Simulation summary

When Ca4Ni3O10 (P21/c) is calculated with r2SCAN, the unit cell volume (Z = 4) is 755.5 Å³.

We ran r2SCAN+rVV10 on TlCeAuSe₃ (#63) and found that its volume of the unit cell (24 atoms) is 637.0 Å³ and its volume per atom is 26.54 Å³.

When Ti₃VAl₂N₂ (#187) is calculated with MACE-MPA-0 (machine-learned potential), the unit cell volume is 205.0 Å³ and the number of atoms in the cell is 16.

When AgBiRuO₄ (#2) is calculated with r2SCAN+rVV10, the volume of the conventional unit cell (Z = 2) is 187.2 Å³.

When Ru₃Si₂ (#164) is calculated with MS-PBEl, the unit cell volume is 69.08 Å³ and the number of atoms in the cell is 5.

We ran r2SCAN on zincblende magnesium sulfide and found that its cell volume V (Z = 4) is 181.6 Å³ and its volume per atom is 22.70 Å³.

When yttrium oxyfluoride (YOF) (#70) is calculated with PBEsol, the volume of the unit cell (48 atoms) is 625.0 Å³.

We ran MACE-MPA-0 (machine-learned potential) on MnFe₂Pd₃Ni₆ (#25) and found that its unit cell volume (12 atoms) is 150.8 Å³ and its volume per atom is 12.57 Å³.